{"formula": "LaIrAl5", "sg": "P4/mmm", "xc": "r2SCAN", "nearest neighbours (Ir–Al) [Å]": 2.55, "nearest neighbours (La–Al) [Å]": 3.09}